* LaBi2Al5S12 [I41/acd], gap: HSE06, wavelength: 248, period: 100, width: 30, height: 150: Meep, on r2SCAN with the gap of HSE06 WGP ER (λ = 248 nm) 41.8 dB, wire-grid polarizer transmittance at 248 nm 42 %
* AgCuHgSiS4 [I-4]: Meep, on r2SCAN+rVV10 with the gap of HSE06 WGP ER (λ = 248 nm) 37.8 dB, wire-grid polarizer transmittance at 248 nm 38 %
* Tb(CN2)F [Cmcm]: Meep, on r2SCAN with the gap of HSE06 WGP ER (λ = 248 nm) 0.7 dB, wire-grid polarizer transmittance at 248 nm 98 %
* LiMn2Al8 [Cm]: Meep, on r2SCAN WGP ER (λ = 248 nm) 27.0 dB, wire-grid polarizer transmittance at 248 nm 58 %